Q: What does r²SCAN+U give for FeLi$_3$O$_4$ in No. 13?
A: The ΔE to next VB (same spin) is 0.08 eV.